Calculated properties

Crystal; Space group; System; Theory; Result
PbBi2MgTi2O9; P1; -; r2SCAN with the gap of HSE06, with independent particles; largest principal refractive index at 450 nm 2.40
C18H17NO3S; #2; -; r2SCAN+rVV10; "mean Bader basin volume V_Bader of C 9.8 Å^3; mean Bader basin volume V_Bader of H 5.9 Å^3; mean Bader basin volume V_Bader of O 14.7 Å^3; mean Bader basin volume V_Bader of N 13.6 Å^3; mean Bader basin volume V_Bader of S 25.8 Å^3"
ordered Ba0.5Sr0.375Ca0.125; #12; -; r2SCAN; "occupation n_5p per Ba atom 6.0; DOS-weighted average of E − EF over occupied Ba 5p states -14.58 eV"
CuCsO(100) surface; #63; -; r2SCAN; γ_surf 0.25 J/m²
Zn4Pt3PdCa2; #115; -; r2SCAN; "interband part of Im ε(ω) at a photon energy of 0.5 eV 49; interband part of Im ε(ω) at a photon energy of 0.75 eV 51; interband part of Im ε(ω) at a photon energy of 1 eV 43; interband part of Im ε(ω) at a photon energy of 1.25 eV 30; interband part of Im ε(ω) at a photon energy of 1.5 eV 28; interband part of Im ε(ω) at a photon energy of 2 eV 19"
BaSiAs2O8; #12; -; r2SCAN; "elastic stiffness constant C44 48.2 GPa; elastic stiffness constant C55 49.6 GPa; elastic stiffness constant C66 56.3 GPa; elastic stiffness constant C15 -22.0 GPa; elastic stiffness constant C25 -13.0 GPa; elastic stiffness constant C35 -17.0 GPa"
PdNiMgO4; #74; -; HSE06; largest sphere-integrated Ni moment magnitude 1.71 Bohr magnetons
Bi2Ge3Te6; #166; n-type conduction; HSE06 + SOC; "300 K Seebeck coefficient when doped to 1e+18 carriers per cubic centimeter -341 μV K⁻¹; 300 K Seebeck coefficient when doped to 1e+19 carriers per cubic centimeter -204 μV K⁻¹; 300 K Seebeck coefficient when doped to 1e+20 carriers per cubic centimeter -41 μV K⁻¹"
BiScB2O6; #148; point defect Be_B; r2SCAN with HSE06 band edges; "number of unpaired electrons per defect of charge +2 1; number of unpaired electrons per defect of charge -1 0.00"
Sn0.619Pt0.381Se2; P-3m1; random alloy; HSE06; calculated electronic band gap 1.34 eV
SnInRh4Mg2; #123; -; r2SCAN; "unscreened Drude plasma energy 4.46 eV; energy of the lowest-lying plasmon 17.35 eV; opaque-surface solar absorptance α_sol 45 %; T_lum (film thickness 10 nm) 26 %; width of the photon-energy range with hyperbolic dispersion 0.00 eV; mean interband ε″ (800–2500 nm) 23"
MgPdSn2; Cmcm; -; r2SCAN; "mean Bader basin volume V_Bader of Mg 7.9 Å^3; mean Bader basin volume V_Bader of Pd 25.6 Å^3; mean Bader basin volume V_Bader of Sn 26.4 Å^3"